K$_2$Pd(IO$_3$)$_6$ [R$\bar{3}$, No. 148] by r²SCAN -> absolute value of eQV_zz/h at the iodine nucleus 927 MHz, highest nuclear quadrupole resonance frequency of iodine 273 MHz
Na$_2$IrH$_2$F$_8$ [C2/m, No. 12] by r²SCAN -> absolute value of eQV_zz/h at the hydrogen nucleus 0.205 MHz, highest nuclear quadrupole resonance frequency of hydrogen 0.154 MHz
LaRu$_2$GeP [I4mm, No. 107] by r²SCAN -> absolute value of eQV_zz/h at the ruthenium nucleus 28.3 MHz, highest nuclear quadrupole resonance frequency of ruthenium 7.93 MHz, principal component of the electric field gradient at the germanium site 8.21 ×10²¹ V/m², EFG asymmetry parameter η at the Ge site 0.00, absolute value of eQV_zz/h at the germanium nucleus 38.9 MHz, highest nuclear quadrupole resonance frequency of germanium 6.49 MHz
K$_2$LiAl$_3$F$_{12}$ [R$\bar{3}$m, No. 166] by r²SCAN -> absolute value of eQV_zz/h at the lithium nucleus 0.054 MHz, highest nuclear quadrupole resonance frequency of lithium 0.027 MHz, principal component of the electric field gradient at the aluminum site -2.74 ×10²¹ V/m², EFG asymmetry parameter η at the Al site 0.02, absolute value of eQV_zz/h at the aluminum nucleus 9.71 MHz, highest nuclear quadrupole resonance frequency of aluminum 2.91 MHz
ZnInCl$_5$ [C2/c, No. 15] by r2SCAN+rVV10 -> absolute value of eQV_zz/h at the indium nucleus 80.7 MHz, highest nuclear quadrupole resonance frequency of indium 13.3 MHz
MgIn3Ga3 [R-3] by r²SCAN -> absolute value of eQV_zz/h at the indium nucleus 41.0 MHz, highest nuclear quadrupole resonance frequency of indium 6.28 MHz, principal component of the electric field gradient at the gallium site -2.04 ×10²¹ V/m², EFG asymmetry parameter η at the Ga site 0.73, absolute value of eQV_zz/h at the gallium nucleus 8.43 MHz, highest nuclear quadrupole resonance frequency of gallium 4.57 MHz
CsCo$_2$PuCl$_8$ [R32, No. 155] by r2SCAN+U -> absolute value of eQV_zz/h at the cobalt nucleus 8.29 MHz, highest nuclear quadrupole resonance frequency of cobalt 1.78 MHz
CsInBr$_4$ [Pnma, No. 62] by r2SCAN+rVV10 -> absolute value of eQV_zz/h at the indium nucleus 18.3 MHz, highest nuclear quadrupole resonance frequency of indium 2.99 MHz
CoSbS [Pbca] by r²SCAN -> absolute value of eQV_zz/h at the antimony nucleus 473 MHz, highest nuclear quadrupole resonance frequency of antimony 141 MHz, principal component of the electric field gradient at the sulfur site 4.83 ×10²¹ V/m², EFG asymmetry parameter η at the S site 0.44, absolute value of eQV_zz/h at the sulfur nucleus 8.10 MHz, highest nuclear quadrupole resonance frequency of sulfur 4.18 MHz
Tl$_2$CuCrBr$_6$ [Fm$\bar{3}$m, No. 225] by r2SCAN+U+rVV10 -> absolute value of eQV_zz/h at the bromine nucleus 232 MHz, highest nuclear quadrupole resonance frequency of bromine 116 MHz
SrLaAuSe$_3$ [P2$_1$/m, No. 11] by r2SCAN+rVV10 -> absolute value of eQV_zz/h at the lanthanum nucleus 5.32 MHz, highest nuclear quadrupole resonance frequency of lanthanum 1.08 MHz
Bi2ScS4Br [C2/m] by r2SCAN+rVV10 -> absolute value of eQV_zz/h at the scandium nucleus 6.53 MHz, highest nuclear quadrupole resonance frequency of scandium 1.29 MHz, principal component of the electric field gradient at the bromine site -17.3 ×10²¹ V/m², EFG asymmetry parameter η at the Br site 0.79, absolute value of eQV_zz/h at the bromine nucleus 129 MHz, highest nuclear quadrupole resonance frequency of bromine 70.9 MHz
Sc$_2$O$_2$Se [P6$_3$/mmc, No. 194] by r²SCAN -> absolute value of eQV_zz/h at the oxygen nucleus 1.27 MHz, highest nuclear quadrupole resonance frequency of oxygen 0.381 MHz, principal component of the electric field gradient at the selenium site 5.92 ×10²¹ V/m², EFG asymmetry parameter η at the Se site 0.00
SrCaZnSi$_3$ [Fmmm, No. 69] by r²SCAN -> absolute value of eQV_zz/h at the calcium nucleus 0.699 MHz, highest nuclear quadrupole resonance frequency of calcium 0.150 MHz, principal component of the electric field gradient at the zinc site 3.93 ×10²¹ V/m², EFG asymmetry parameter η at the Zn site 0.32, absolute value of eQV_zz/h at the zinc nucleus 11.6 MHz, highest nuclear quadrupole resonance frequency of zinc 3.41 MHz
LiCaOCl [P6$_3$mc, No. 186] by r²SCAN -> absolute value of eQV_zz/h at the calcium nucleus 6.07 MHz, highest nuclear quadrupole resonance frequency of calcium 1.30 MHz, principal component of the electric field gradient at the oxygen site -0.016 ×10²¹ V/m², EFG asymmetry parameter η at the O site 0.00, absolute value of eQV_zz/h at the oxygen nucleus 0.0098 MHz, highest nuclear quadrupole resonance frequency of oxygen 0.0029 MHz
CaLaGe [P$\bar{6}$2m, No. 189] by r²SCAN -> absolute value of eQV_zz/h at the lanthanum nucleus 42.0 MHz, highest nuclear quadrupole resonance frequency of lanthanum 8.99 MHz
CaIr$_2$Zn$_2$B [P4/mmm, No. 123] by r²SCAN -> absolute value of eQV_zz/h at the zinc nucleus 18.3 MHz, highest nuclear quadrupole resonance frequency of zinc 5.48 MHz, principal component of the electric field gradient at the boron site 2.12 ×10²¹ V/m², EFG asymmetry parameter η at the B site 0.00, absolute value of eQV_zz/h at the boron nucleus 2.08 MHz, highest nuclear quadrupole resonance frequency of boron 1.04 MHz
Hf$_3$Mn$_2$Zn [P4/mmm, No. 123] by r²SCAN -> absolute value of eQV_zz/h at the zinc nucleus 1.06 MHz, highest nuclear quadrupole resonance frequency of zinc 0.318 MHz
Rb2TcF6 [P-3m1] by r²SCAN -> absolute value of eQV_zz/h at the technetium nucleus 6.04 MHz, highest nuclear quadrupole resonance frequency of technetium 1.01 MHz, principal component of the electric field gradient at the fluorine site 10.4 ×10²¹ V/m², EFG asymmetry parameter η at the F site 0.08
LaCo$_2$Sb$_2$ [I4/mmm, No. 139] by r²SCAN -> absolute value of eQV_zz/h at the cobalt nucleus 43.9 MHz, highest nuclear quadrupole resonance frequency of cobalt 9.39 MHz, principal component of the electric field gradient at the antimony site 20.8 ×10²¹ V/m², EFG asymmetry parameter η at the Sb site 0.00, absolute value of eQV_zz/h at the antimony nucleus 273 MHz, highest nuclear quadrupole resonance frequency of antimony 81.8 MHz
TaMoCo6 [Pmm2] by r²SCAN -> absolute value of eQV_zz/h at the molybdenum nucleus 0.636 MHz, highest nuclear quadrupole resonance frequency of molybdenum 0.179 MHz
CaAlF5 [P21/c] by r²SCAN -> absolute value of eQV_zz/h at the aluminum nucleus 8.32 MHz, highest nuclear quadrupole resonance frequency of aluminum 2.49 MHz
CrSnTaO$_6$ [P$\bar{3}$1c, No. 163] by r2SCAN+U -> absolute value of eQV_zz/h at the oxygen nucleus 4.24 MHz, highest nuclear quadrupole resonance frequency of oxygen 1.13 MHz
ScPtZn$_2$ [Pmmn, No. 59] by r²SCAN -> absolute value of eQV_zz/h at the zinc nucleus 7.16 MHz, highest nuclear quadrupole resonance frequency of zinc 2.04 MHz